Simulation summary

perovskite NiTmO3 (Pnma, #62) by r2SCAN meta-GGA -> density 8.99 g/cm³, energy above competing phases -42 meV/atom
Au6Ag2Ge (Cmmm) by GGA-PBEsol (remark: doubtful: the cell's symmetry or starting geometry may have kept it from a lower structure) -> density of states within about 0.4 eV of the Fermi level 0.331 states/eV per atom
TaSr3NaS6 (R-3c, #167) by r2SCAN meta-GGA -> r2SCAN gap without the coupling 1.64 eV
wurtzite GaN (P6_3mc, #186), (Al_Ga + Va_Ga) complex by r2SCAN meta-GGA -> lowest energy found relative to the nearest pair (charge -3, 4.5 Å apart) 0.07 eV
BiMgSrF (P4/nmm, #129) by r2SCAN+rVV10 -> mean Bader basin volume (Sr) 18.9 Å³, mean Bader basin volume (Mg) 7.5 Å³, mean Bader basin volume (Bi) 54.6 Å³, mean Bader basin volume (F) 14.9 Å³
C16H13NO2 (P-1, #2) by r2SCAN+rVV10 shifted to the HSE06 gap -> onset of direct absorption at 1 per μm 4.55 eV, calculated onset above band gap 0.17 eV, onset of direct absorption at 10 per μm 4.65 eV, direct absorption at 589 nm 0.00 per μm, efficiency of an ideal solar cell 0.5 μm thick by direct absorption 0.0 %
WZn2O4 (C2/c, #15), Va_O, 8f site at (0.15, 0.29, 0.68), most favorable growth conditions for the defect by r2SCAN with HSE06 band edges -> formation energy with Fermi level at valence band top (charge +2) 1.01 eV, formation energy with Fermi level at valence band top (charge +1) 1.45 eV, formation energy with Fermi level at valence band top (charge 0) 2.19 eV, formation energy with Fermi level at valence band top (charge -1) 3.27 eV, formation energy with Fermi level at valence band top (charge -2) 4.64 eV
PbB2O3F2 (P31m), at 300 K by r2SCAN meta-GGA -> frequency below which heat is carried (50%) 51 cm-1, frequency below which heat is carried (90%) 531 cm-1